Computed values

orthorhombic Pd$_5$Ga$_3$ intermetallic in No. 55 by PBEsol, quasi-harmonic to first order, at constant pressure, with the electrons' part, if any → heat capacity at constant pressure at 300 K by PBEsol 199.2 J/(mol K)
Ba2PbBi2 in Immm by PBEsol, quasi-harmonic to first order, at constant pressure, with the electrons' part, if any → heat capacity at constant pressure at 300 K by PBEsol 128.5 J/(mol K)
SrIr3B2 in P6/mmm by PBEsol, quasi-harmonic to first order, at constant pressure, with the electrons' part, if any → heat capacity at constant pressure at 300 K by PBEsol 129.6 J/(mol K)
trigonal Lu$_3$YSn$_2$C$_2$ (lutetium yttrium tin carbide) in No. 156 by PBEsol, quasi-harmonic to first order, at constant pressure, with the electrons' part, if any → heat capacity at constant pressure at 300 K by PBEsol 185.6 J/(mol K)